r2SCAN with spin–orbit coupling gives Ag3O [P-31m] (remark: The undoped crystal's own electrons and holes change the coefficient by 10 μV/K or more up to 10²¹ per cm³ at 300 K, up to 10²¹ at 600 K and up to 10²¹ at 900 K, and the second set's often at heavier doping and lower temperature too. Those values, of which some even have their sign reversed, hang on the overlap, and on giving electrons and holes the same relaxation time. r2SCAN can close a real gap. HSE06 gives these bands no gap) an undoped Seebeck coefficient at room temperature of -7 μV K⁻¹, an undoped Seebeck coefficient at 600 K of -13 μV K⁻¹ and an undoped Seebeck coefficient at 900 K of -19 μV K⁻¹.
PBEsol predicts that NaCd<sub>2</sub>InS<sub>4</sub> [Cm] has a volume of 25.4 Å³ per atom.
r²SCAN predicts that the Y<sub>Zr</sub>–Sc<sub>Hf</sub> pair in ordered Hf<sub>0.5</sub>Zr<sub>0.5</sub>O<sub>2</sub> [Pc] (ordered alloy structure) (remark: the host may rearrange around Sc_Hf–Y_Zr(+1)) has a transition level ε(+/0) measured from the VBM of 0.08 eV.
r²SCAN gives Sr<sub>2</sub>Pd<sub>2</sub>Zn [C2/c] a volume of 24.0 Å³ per atom.